Calculated properties

crystal  space group  method  result
monoclinic ZrSnS₄  #15  GLLB-SC  hole eff. mass (directional harmonic avg.) 1.129 mₑ
BaZn2Si2O7  Cmcm  GGA-PBEsol  hole eff. mass (directional harmonic avg.) 2.515 mₑ; median optical transition energy 10.80 eV